First-principles data

According to r²SCAN + SOC, CrRhAs2 (space group Pmn2_1) has a magnetization due to electron spin of 0.48 T.
According to r²SCAN + SOC, TaMn3Ni12 (space group P4/mmm) has a magnetization due to electron spin of 1.04 T.
At the r²SCAN + SOC level, CoNi2Cu2 (space group P-3m1) shows a magnetization due to electron spin of 0.68 T.
According to r²SCAN + SOC, Sc3FeCo2 (space group P4/mmm) has a magnetization due to electron spin of 0.30 T.
At the r²SCAN + SOC level, Fe2NiPt (space group I-4m2) shows a magnetization due to electron spin of 1.68 T. When Fe0.5Pt0.25Ni0.25 (alloy, L1_0, P4/mmm) is measured, the saturation magnetisation is 1.659 T (film).
At the r²SCAN + SOC level, Fe3Pd3Pt2 (space group Pmmm) shows a magnetization due to electron spin of 1.20 T.
According to r²SCAN + SOC, Fr2MoOF5 (space group I4mm) has a magnetization due to electron spin of 0.06 T.
According to r²SCAN + SOC, Co2Ga (space group I4/mmm) has a magnetization due to electron spin of 1.08 T.
At the r²SCAN + SOC level, Cr3Ni5 (space group Cmmm) shows a magnetization due to electron spin of 0.57 T.
According to r²SCAN + SOC, NiPd2Pt (space group P4mm) has a magnetization due to electron spin of 0.41 T.
At the r²SCAN + SOC level, Cu3V4S8 (space group Cm) shows a magnetization due to electron spin of 0.32 T.
At the r²SCAN + SOC level, MgCr2O6 (space group Amm2) shows a magnetization due to electron spin of 0.18 T.